Simulation summary

formula & space group & system & theory & remark & result \\
\hline
Y$_{6}$C$_{2}$ON$_{2}$ & C2/m, #12 & - & r²SCAN & - & electrons outside the atoms per formula unit 0.56 \\
Ba$_{2}$AgAs & Fm-3m, #225 & at 300 kelvin & r2SCAN+rVV10 & - & frequency below which heat is carried (50%) 44 cm-1; frequency below which heat is carried (90%) 90 cm-1 \\
TaTiWMo & P4mm, #99 & - & r²SCAN & - & density of states within about 0.2 eV of the Fermi level 1.212 states/eV per atom; mean Fermi velocity 4.704 10⁵ m/s; Drude plasma energy (mean over directions) 7.565 eV; Drude plasma energy (in the basal plane) 7.575 eV; Drude plasma energy (along c) 7.543 eV; resistivity times mean free path, ρλ (mean over directions) 5.073 10⁻¹⁶ Ω m² \\
CrTiV$_{2}$O$_{10}$ & P-4m2, #115 & - & r2SCAN+rVV10 shifted to the HSE06 gap & - & refractive index at long wavelengths 2.33; electronic permittivity 5.44; refractive index at 589 nm 2.49; birefringence at long wavelengths 0.180; birefringence at 589 nm 0.255; onset of direct absorption at 1 per μm 2.86 eV \\
Ti$_{2}$PdPt$_{3}$ & Cmmm, #65 & - & r²SCAN & - & plasma frequency 3.51 eV; rms Fermi velocity 3.65 ×10⁵ m/s; resistivity times mean free path 17.2 ×10⁻¹⁶ Ω m²; lowest plasma frequency 3.00 eV; highest plasma frequency 4.20 eV; resistivity times mean free path along best axis 12.3 ×10⁻¹⁶ Ω m² \\
Sn$_{0.72}$W$_{0.18}$Si$_{0.1}$O$_{2.18}$ glass & - & - & r2SCAN+rVV10 & a learned potential made the glass & density 6.05 g/cm³ \\
AuCu$_{2}$Zn & P4/mmm, #123 & - & PET-OMat-S (machine-learned potential) & - & shear modulus (Hill average) 36.75 GPa; Young's modulus (Hill average) 100.6 GPa; elastic constant C11 158.4 GPa; elastic constant C12 110.2 GPa; elastic constant C13 114.3 GPa; elastic constant C33 149.5 GPa \\
Sr2MgZn3Sn4 & P-4m2 & - & r²SCAN & - & colour CIELAB (L*) 78; colour CIELAB (a*) -2; colour CIELAB (b*) -5; colour CIELAB (C*) 5 \\